We ran DFT-r2SCAN on monoclinic strontium copper plutonium selenide (SrCuPuSe4) (P2_1/m) and found that its energy above hull is 20 meV/atom, its cohesive energy is 4.15 eV/atom, its density is 6.88 g/cm³ and its formation energy with spin-orbit coupling is -1.429 eV/atom.

We ran r2SCAN+rVV10 on orthorhombic silver tin telluride (Ag6SnTe4) (Fmm2) and found that its bulk modulus is 52 GPa.

When Zr3PTe3 (P21/m) is calculated with r2SCAN+rVV10 (remark: metallic, and in good metals electrons carry most of the heat), the bulk over shear modulus is 1.46, the longitudinal sound speed is 4.27 km/s, the transverse sound speed is 2.56 km/s, the mean sound speed is 2.83 km/s, the Debye temperature is 287 K and the minimum lattice thermal conductivity is 0.61 W/(m K).

When monoclinic rubidium strontium neptunium sulfide (Rb2Sr2NpS6) (C2/m) is calculated with r2SCAN+rVV10, the net magnetic moment is 0.00 μB per atom.

When rhombohedral Cs6O2BrCl (R3) is calculated with DFT-HSE06, the theoretical least direct gap is 1.85 eV and the theoretical band gap with spin-orbit coupling is 1.85 eV.

We ran r2SCAN with HSE06 band edges on an O-site vacancy (VO) in trigonal CsYSe2O8 (P-3m1) (crystallographic site 2d, x/a = 1/3, y/b = 2/3, z/c = 0.09) (remark: further charges may be stable; The perfect crystal gains by a distortion that a defect or a carrier set off in another calculation, so it is probably unstable at 0 K, and these numbers are for the undistorted form) and found that its unpaired electrons (charge +2) is 0.00, its unpaired electrons (charge +1) is 1 and its unpaired electrons (charge 0) is 0.00.

When orthorhombic Hf-Pt-Ag compound HfPt6Ag (Cmmm) (P4/mmm ordering) is calculated with mBEEF, the density of states within about 0.4 eV of the Fermi level is 0.766 states/eV per atom.

When In2NAs (P3m1) (+1.5% biaxial strain in the (10-10) plane) is calculated with DFT-PBEsol, the resistivity at 300 K is 58.4 μΩ cm.

We ran DFT-r2SCAN on Ti2Fe3Ge (P63/mmc) and found that its mean interband ε2 from 800 to 2500 nm is 48.

We ran r2SCAN+rVV10 on tetragonal Li2CsPSe4 (I-42m) and found that its net magnetic moment is 0.00 μB per atom.

When monoclinic barium manganese selenide (BaMnSe3) (C2/c) is calculated with r2SCAN+rVV10, the bulk over shear modulus is 4.43, the longitudinal sound speed is 3.18 km/s, the transverse sound speed is 1.32 km/s, the mean sound speed is 1.50 km/s, the Debye temperature is 152 K and the minimum lattice thermal conductivity is 0.38 W/(m K).

When stibivanite-2M (Sb2VO5) (FM ordering) is calculated with DFT-r2SCAN, the formation energy is -1.92 eV per atom.